First-principles data

Within PET-OMat-S (machine-learned potential), tetragonal BaFe2As2 [I4/mmm] is found to have a cell volume (10 atoms) of 201.4 Å³.

Within GFN1-xTB (tight binding), cubic Si5Ge3 [P-43m] is found to have a cell volume of 182.7 Å³ and a number of formula units Z of 1.

Within r2SCAN meta-GGA, monoclinic LaScInN3 [P2/m] is found to have a cell volume of 172.0 Å³ and a number of atoms in the cell of 12.

orthorhombic BaGa6 [Cmcm] was studied in DFT (PBEsol), where its cell volume equals 599.3 Å³, its number of formula units Z equals 4 and its volume per atom equals 21.40 Å³.